DFT results

Rb$_{2}$GeW$_{3}$O$_{12}$ [C2]; r2SCAN; electrons per atom (filled shells, W 5d) 3.1; band centre from the valence band top (filled shells, W 5d) -4.21 eV; electrons per atom (filled shells, O 2p) 4.9; band centre from the valence band top (filled shells, O 2p) -2.41 eV
parkerite-type Bi$_{2}$Ni$_{3}$S$_{2}$ (111) surface, terminated by a half layer of Ni, with S beneath; r2SCAN; work function 4.45 eV
Mn2HoGe2(001) [I4/mmm], top layer half a layer of Ho, then Ge and 2 Mn; r2SCAN; tensile surface stress averaged over directions 0.3 N/m
mercury difluoride [Fm$\bar{3}$m]; PBEsol; lattice constant a 5.540 Å; vs measured: a = 5.54 Å (fluorite type)
PdTlI$_{2}$Br$_{6}$ [P1]; r2SCAN+rVV10; mean electron mass 1.70 m_e
diantimony tritelluride [Fdd2], Pb replacing Sb, 1/12 substitution; PBEsol (remark: doubtful); substitution energy -0.28 eV
Ge$_{2}$N$_{2}$O [Cmc2$_{1}$]; LDA (remark: doubtful); hole mass (harmonic mean over directions) 1.492 m_e
Sr$_{3}$KBr$_{7}$ [Cmcm]; r2SCAN+rVV10; electron mass (along a) 0.40 m_e; electron mass (along b) 0.40 m_e; electron mass (along c) 0.43 m_e
IrFrCl$_{6}$ [R$\bar{3}$m]; r2SCAN+rVV10; states at the Fermi level 0.53 per eV per atom
a-Ta$_{20.4}$Ge$_{7.2}$Te$_{2.4}$O$_{70.1}$; r2SCAN (remark: a learned potential made the glass); static dielectric constant 16.074
RuPSe [P21/c], Br on Se's site, in the growth that favours it most; r2SCAN with HSE06 band edges; formation energy with Fermi level at valence band top (charge +1) 1.40 eV; formation energy with Fermi level at valence band top (charge 0) 1.89 eV; formation energy with Fermi level at valence band top (charge -1) 2.59 eV
GaSbTe2 [R-3m]; r2SCAN+rVV10; permittivity at 633 nm (ε1) -25; permittivity at 633 nm (ε2) 24